r²SCAN-L predicts that B20 manganese monogermanide (remark: other calculations of this phase find no net moment) has a magnetic moment per formula unit of 2.02 μB.